Compound; Symmetry; Case; Functional; Result
TiNb2Mo3; Cmmm; -; DFT (r2SCAN); "density of states within about 0.2 eV of the Fermi energy 0.872 states/eV per atom; free-carrier plasma energy averaged over all directions 6.702 eV; product of resistivity and electron mean free path, averaged over directions 7.214 10⁻¹⁶ Ω m²"
Ba2Zn2Al (010) surface; C2/m; thickness t = 9.9 Å; vdW-DF2; density of states within about 0.2 eV of the Fermi energy 0.792 states/eV per atom
Y2SbTe; R-3m; -; DFT (LDA); "density of states within about 0.2 eV of the Fermi energy 0.384 states/eV per atom; ⟨vF⟩ 6.970 10⁵ m/s"
TaMo; C2/m; -; DFT-PBEsol; "density of states within about 0.2 eV of the Fermi energy 0.610 states/eV per atom; Voigt–Reuss–Hill shear modulus 98.41 GPa; aggregate Young's modulus Y (VRH) 260.3 GPa; Poisson's ratio νH in the Hill approximation 0.323; longitudinal wave velocity of the polycrystalline aggregate 5.174 km s⁻¹; polycrystalline transverse sound velocity 2.647 km s⁻¹"
CoIr2PdGe4; Pm; -; DFT (LDA); density of states within about 0.2 eV of the Fermi energy 0.365 states/eV per atom
MgZnSSe; P2/m; P = 9 GPa; DFT-PBEsol; density of states within about 0.2 eV of the Fermi energy 0.158 states/eV per atom
hafnium monosulfide; P63/mmc; lattice parameters set to TiS values; DFT-PBEsol; "density of states within about 0.2 eV of the Fermi energy 0.360 states/eV per atom; ⟨vF⟩ 4.738 10⁵ m/s; free-carrier plasma energy averaged over all directions 4.707 eV; free-carrier plasma energy in the ab plane 4.697 eV; intraband plasma frequency ωp (E ∥ c) 4.727 eV; product of resistivity and electron mean free path, averaged over directions 13.53 10⁻¹⁶ Ω m²"
niobium monosulfide; P-6m2; -; DFT-PBEsol; "density of states within about 0.2 eV of the Fermi energy 0.603 states/eV per atom; ⟨vF⟩ 5.788 10⁵ m/s"